When TiOF2 (No. 187) (element: K) is calculated with r2SCAN+U, the avg. E_bind of interstitial K is 2.79 eV/atom, the V_avg for K intercalation is 2.79 V, the relative volume change on filling with potassium is 2.7 %, the potassium uptake in atoms per formula unit is 0.33 and the decomposition energy after filling with potassium (negative if stable) is 49 meV/atom.